Simulation summary

CsErS2 [R-3m] was studied in hybrid DFT (HSE06) (remark: 4f levels left out), where its calculated band gap equals 3.04 eV.
Within r²SCAN + SOC, TiTa2Mn3 [P4/mmm] is found to have a spin magnetisation of 0.08 T.
Within DFT (r2SCAN), CoNi5Pt6 [Cmmm] is found to have a site moments (Co) of 2.29 μB.
Within PBEsol+DMFT, Nb4Pd [Fmmm] is found to have a calculated band gap of 0.00 eV.
BaCo2Sn2O7 [C2/m] was studied in r²SCAN+U, where its bulk modulus equals 160 GPa.
Sr3Rh2Sn4 [C2/m] was studied in DFT (r2SCAN), where its elastic constant (C46) equals 1.5 GPa.
Ti3Se4 [P63/m] was studied in DFT (r2SCAN), where its formation energy equals -1.37 eV per atom.
Within DFT (r2SCAN), RbKIn2Pb2 [P4mm] is found to have a reflectance (450 nm) of 55 %, a reflectance (550 nm) of 41 %, a reflectance (633 nm) of 42 % and a reflectance (650 nm) of 43 %.
Sn14SiC [I-42m] was studied in DFT-PBEsol, where its formation energy equals 0.22 eV per atom.
FeSb2O6 [P42/mnm] was studied in DFT (r2SCAN), where its calculated band gap equals 0.00 eV.
Within r²SCAN+U, Li4NiSbO6 [C2] is found to have an energy above hull of 2 meV/atom, a density of 4.70 g/cm³ and a formation energy with spin-orbit coupling of -1.903 eV/atom.
Within r²SCAN+U, ScCrF6 [Fm-3m] (remark: has imaginary modes) is found to have a most imaginary phonon frequency of -42 cm-1, a highest phonon frequency of 703 cm-1 and a highest longitudinal phonon frequency at gamma of 703 cm-1.